First-principles data

Calculations on HfNb2N (P4/nmm, tetragonal) with HSE06 yield a unit cell volume (Z = 2) of 120.2 Å³ and a volume per atom of 15.02 Å³.
Calculations on Nb4TiC5 (R-3m, rhombohedral) with PET-OMat-S (machine-learned potential) yield a volume of the conventional unit cell (hexagonal axes) of 335.8 Å³ and a number of formula units Z of 3.
Calculations on Sn4S5Te3 (R3m) with PBEsol yield a unit-cell volume (hexagonal axes, 36 atoms) of 962.1 Å³.
With r2SCAN, we obtain for ThPd (Pnma, orthorhombic) a volume of the unit cell of 195.4 Å³ and a number of atoms in the cell of 8.
Calculations on Mn3Fe3PdNi (C2/m, monoclinic) with MACE-MPA-0 (machine-learned potential) yield a conventional cell volume of 204.6 Å³ and a number of formula units Z of 2.
With r2SCAN, we obtain for cesium silver indium chloride double perovskite a unit cell volume (40 atoms) of 1164 Å³ and a volume per atom of 29.11 Å³.
Calculations on CdSb2O6 (P42/mnm) with r2SCAN+rVV10 yield a cell volume of 219.1 Å³ and a number of formula units Z of 2.
With N12, we obtain for Na4LiSbO5 (Cm, monoclinic) a conventional cell volume (Z = 2) of 276.7 Å³.
Calculations on Ti4N3 (R-3m) with PET-MAD-S 1.6 (machine-learned potential) yield a conventional cell volume (hexagonal axes, Z = 3) of 225.5 Å³.
Calculations on CdZn5Te6 (P3m1, trigonal) with PBE+D3 yield a unit cell volume (Z = 1) of 354.0 Å³.
Calculations on In3P2Sb (P3m1, trigonal) with PBE+D3 yield a conventional cell volume (6 atoms) of 172.4 Å³.
Calculations on CaCdZn3Se5 (Imm2) with r2SCAN+rVV10 yield a unit-cell volume (20 atoms) of 514.7 Å³ and a volume per atom of 25.73 Å³.